At the r2SCAN level, Sc2Mo4Zn3C3 (C2/c) shows an average Sc Bader charge of 1.61 e, an average Mo Bader charge of 0.76 e, an average Zn Bader charge of -0.48 e and an average C Bader charge of -1.60 e.
According to HSE12, cubic Zn7Pt (Fm-3m, no. 225) has a near-Fermi-level density of states (DOS, window half-width ≈ 0.4 eV) of 0.184 states/eV per atom.
According to r2SCAN, orthorhombic AlInSr (Ima2, no. 46) has a R at λ = 450 nm of 61 %, a R at λ = 550 nm of 63 %, a R at λ = 633 nm of 57 % and a R at λ = 650 nm of 57 %.
According to r2SCAN, tetragonal Pd4Sr2GeSi3 (P-4m2, no. 115) has a real part of the dielectric function at 633 nm of -12 and a dielectric loss factor ε″ at 633 nm wavelength of 9.9.